First-principles data

Na2SbO3F [I4mm, no. 107] by SevenNet-0 (machine-learned potential) → cell volume V 190.2 Å³, number of formula units Z 2
CaMg2Pt2 [I4/mmm, no. 139] by N12 → cell volume V 201.6 Å³, number of atoms in the cell 10
YTe [P63/mmc] by GGA-PBE → cell volume V (4 atoms) 118.1 Å³
Ba2SrSc [F-43m] by HSE06 → cell volume V 772.3 Å³, number of atoms in the cell 16, volume per atom 48.27 Å³
Ba2Ir3CuSn4 [P-4m2] by r²SCAN → cell volume V (Z = 1) 234.9 Å³
Cs2Rb2Au2AsP [Pm, no. 6] by r²SCAN → cell volume V 274.6 Å³, number of formula units Z 1, volume per atom 34.32 Å³
ordered Cd0.6Hg0.4S [Imm2, no. 44] by r²SCAN → cell volume V 514.7 Å³, number of atoms in the cell 20
Ga2AlSb3 [P3m1] by PET-MAD-S 1.6 (machine-learned potential) → cell volume V 174.7 Å³, number of atoms in the cell 6
CaLaZnIn [F-43m, no. 216] by HSE06 → cell volume V 450.8 Å³, number of atoms in the cell 16
ScBeGa [P63/mmc, no. 194] by r²SCAN → cell volume V (Z = 4) 185.8 Å³, volume per atom 15.48 Å³
La3As4 [P-1, no. 2] by r²SCAN+rVV10 → cell volume V (Z = 10) 2007 Å³
M'-YTaO4 [P2/c, no. 13] by SevenNet-0 (machine-learned potential) → cell volume V (12 atoms) 152.6 Å³